B1 YSe
functional: DFT (PBE)
unit-cell volume: 192.1 Å³
number of atoms in the cell: 8

CdAgCs2F6 (I4/mmm)
functional: r2SCAN meta-GGA
unit cell volume (Z = 2): 361.4 Å³

Al2Ag2Se3S (C2)
functional: HSE06 hybrid DFT
cell volume V: 382.2 Å³
number of formula units Z: 2

ZnAg2Au (P4/mmm)
functional: DFT (PBEsol)
unit cell volume: 64.19 Å³
number of formula units Z: 1
volume per atom: 16.05 Å³

Ca2CuO3 (Immm)
functional: r2SCAN+U+rVV10
unit-cell volume: 147.5 Å³
number of formula units Z: 2

Pt3Co3Fe2 (P-4m2)
functional: DFT (PBE)
cell volume V (Z = 1): 104.9 Å³
volume per atom: 13.11 Å³

InMg3Ni2Rh2 (Fmmm)
functional: PET-MAD-S 1.6 (machine-learned potential)
unit cell volume (Z = 4): 466.6 Å³

Y2S2Se (R-3m)
functional: rev-vdW-DF2
unit cell volume (hexagonal axes, 15 atoms): 393.0 Å³

TaCrMoC3 (P3m1)
functional: DFT (PBE)
volume of the conventional unit cell (6 atoms): 60.89 Å³
volume per atom: 10.15 Å³

Fe3Mn2CoO8 (P-1)
functional: r2SCAN meta-GGA
volume of the conventional unit cell (14 atoms): 147.4 Å³

Sr2CuAgF8 (Fmmm)
functional: HSE06 hybrid DFT
unit cell volume (Z = 4): 722.9 Å³
volume per atom: 15.06 Å³

ZnMg5SSe2Te3 (Pm)
functional: MACE-MPA-0 (machine-learned potential)
cell volume V: 350.8 Å³
number of atoms in the cell: 12

Pb7S6Se (C2/m)
functional: DFT (PBE)
volume of the conventional unit cell (28 atoms): 770.4 Å³

SnLi2O3 (Cmmm)
functional: optB86b-vdW
unit cell volume: 126.7 Å³
number of atoms in the cell: 12
volume per atom: 10.56 Å³

cubic BiNa3
functional: r2SCAN meta-GGA
volume of the unit cell (16 atoms): 439.6 Å³

AlNbO4 (P21/c)
functional: DFT (PBEsol)
cell volume V: 124.2 Å³
number of formula units Z: 2

Zn2BeMgO4 (I-42m)
functional: SevenNet-l3i5 (machine-learned potential)
cell volume (Z = 2): 172.1 Å³

Ti2Cu2La2Ra2O11 (P4/mmm)
functional: r2SCAN+U
conventional cell volume (19 atoms): 252.9 Å³

AlMo5 (Cmmm)
functional: HSE06 hybrid DFT
volume of the unit cell: 182.6 Å³
number of formula units Z: 2

Zr3C2 (P-3m1)
functional: DFT (PBEsol)
unit-cell volume: 76.39 Å³
number of atoms in the cell: 5

IrMo (R-3m)
functional: MACE-MPA-0 (machine-learned potential)
unit cell volume (hexagonal axes, 6 atoms): 90.04 Å³

Ga2MgS4 (C2/c)
functional: r2SCANh
volume of the unit cell (84 atoms): 1761 Å³
volume per atom: 20.97 Å³

Ge3Si3N8 (Pm)
functional: PET-OMat-S (machine-learned potential)
cell volume (14 atoms): 162.8 Å³
volume per atom: 11.63 Å³

AlIn3Sb4 (Pm)
functional: r2SCAN meta-GGA
cell volume V: 269.1 Å³
number of formula units Z: 1